Calculated properties

1. SrLaScO4 (Cmc21, #36): r²SCAN volume of the conventional unit cell 413.0 Å³, number of atoms in the cell 28
2. Cu2CdSiS2Te2 (C2): MS-PBEl unit cell volume (Z = 2) 373.6 Å³
3. Fe2Ni (Cmcm, #63): LDA conventional cell volume (12 atoms) 123.9 Å³, volume per atom 10.33 Å³
4. KCdP (P-6m2, #187): PET-OMAD-S (machine-learned potential) volume of the conventional unit cell (3 atoms) 82.93 Å³
5. AlCoRhNi (Pmmm): PBEsol unit cell volume 47.70 Å³, number of formula units Z 1
6. HfZrAg4 (P4/mmm, #123): r²SCAN volume of the conventional unit cell 111.9 Å³, number of atoms in the cell 6
7. Ca2ZrTiN4 (P2/m, #10): r²SCAN cell volume 99.44 Å³, number of formula units Z 1
8. InGaO3 (R32): PET-MAD-S 1.6+D3(BJ) (machine-learned potential) volume of the conventional unit cell (hexagonal axes) 331.7 Å³, number of atoms in the cell 30